Calculated properties

r²SCAN+rVV10, from the optical spectrum gives nickel rhodium germanide (NiRhGe) [Pnma] a plasma energy of the free electrons of 2.74 eV.
r²SCAN, from the optical spectrum gives Hf3AlN [Cmcm] a plasma energy of the free electrons of 3.96 eV.
r²SCAN, from the optical spectrum gives Th2Ru2Pb [Cmmm] a plasma energy of the free electrons of 3.92 eV.
r²SCAN, from the optical spectrum predicts that Li2MgIn intermetallic [Fm-3m] has a plasma energy of the free electrons of 6.72 eV.
r²SCAN, from the optical spectrum gives BaNb7O9 [P4/mmm] a plasma energy of the free electrons of 2.96 eV.
r²SCAN+rVV10, from the optical spectrum gives tantalum arsenide (Ta9As) [Cmcm] a plasma energy of the free electrons of 4.02 eV.